DFT results

Ca2CuAg (Amm2) by RPA on RPBE's orbitals, for r2SCAN's lowest face → surface energy by the RPA 0.62 J/m²